Simulation summary

PBEsol+DMFT run on Ta3TiC2 [P-3m1] finished: electronic heat capacity coefficient γ = 8.670 mJ/(mol K²)
PBEsol+DMFT run on ordered Ta0.5Nb0.5Pd3 [P-6m2] finished: electronic heat capacity coefficient γ = 4.864 mJ/(mol K²)
PBEsol+DMFT run on Co2NiGa [P4/mmm] finished: electronic heat capacity coefficient γ = 48.28 mJ/(mol K²)
PBEsol+DMFT run on Hf3Fe2Ni [I4/mmm] finished: electronic heat capacity coefficient γ = 11.676 mJ/(mol K²)
PBEsol+DMFT run on LaY2Fe8Ni [R3m] finished: electronic heat capacity coefficient γ = 278.9 mJ/(mol K²)
PBEsol+DMFT run on La2Ir3NiP4 [P-4m2] finished: electronic heat capacity coefficient γ = 13.95 mJ/(mol K²)
PBEsol+DMFT run on TiMoTe4 [P-6m2] finished: electronic heat capacity coefficient γ = 5.700 mJ/(mol K²)
PBEsol+DMFT run on Ti2PtAl3 [Cmmm] finished: electronic heat capacity coefficient γ = 13.014 mJ/(mol K²)
PBEsol+DMFT run on Mg4NiZn3 [P4/mmm] finished: electronic heat capacity coefficient γ = 7.248 mJ/(mol K²)
PBEsol+DMFT run on Zr2VAl3 [R-3m], uniaxially strained by -1.2% along [0001] finished: electronic heat capacity coefficient γ = 25.578 mJ/(mol K²)
PBEsol+DMFT run on Ir2Co5NiGe4 [Fmm2] finished: electronic heat capacity coefficient γ = 77.58 mJ/(mol K²)
PBEsol+DMFT run on Ca2Rh3As [R-3m], +1% biaxial strain parallel to (0001), zero out-of-plane strain finished: electronic heat capacity coefficient γ = 8.718 mJ/(mol K²)